Computed values

Q: What does r²SCAN give for BaSi3 (space group P6_3/mmc)?
A: The conventional cell volume (8 atoms) is 187.5 Å³ and the volume per atom is 23.44 Å³.

Task: estimate the GGA-PBEsol result for NbRuCoPt (space group Pmmm).
Answer: unit-cell volume 54.80 Å³ and number of atoms in the cell 4